Simulation summary

Task: estimate the PET-MAD-S 1.6 (machine-learned potential) result for cubic BAs (+2.4% uniaxial strain along [111]).
Answer: wavenumber of the lowest-lying optical phonon at the Brillouin zone centre (negative if imaginary) 646.8 cm⁻¹, directionally averaged lattice thermal conductivity κ<sub>L</sub> at 300 K 1123 W/(m·K), in-plane (⊥ c) lattice thermal conductivity at 300 K 1132 W/(m·K), lattice thermal conductivity κ<sub>L</sub> along c at 300 K 1106 W/(m·K) and κ<sub>l</sub>,avg (300 K, no isotope scattering) 1283 W/(m·K)
Experiment gives unstrained BAs (zincblende, F-43m) a thermal conductivity of 11.4 W/(cm K), a thermal conductivity of 1160 W/(m K) (single crystal, 298 K, natural boron, highest of many spots, time-domain thermoreflectance) and a thermal conductivity of 1180 W/(m K) (single crystal, 298 K, isotopically pure 11B, highest of many spots, time-domain thermoreflectance).

Task: estimate the SevenNet-l3i5 (machine-learned potential) result for cubic PtZrGe (F-43m, cubic) (-2% uniaxial strain along [110]).
Answer: wavenumber of the lowest-lying optical phonon at the Brillouin zone centre (negative if imaginary) 168.1 cm⁻¹